{"formula": "AlNiLu", "sg": "P-62m, hexagonal", "xc": "r2SCAN", "first-step mass gain due to Al uptake [%]": 10.4}